First-principles data

Cs₄GaAlBi₄ (space group #11), element: Cs by r2SCAN, harmonic => RMS displacement of Cs along one axis at 298 K (r2SCAN) 0.203 Å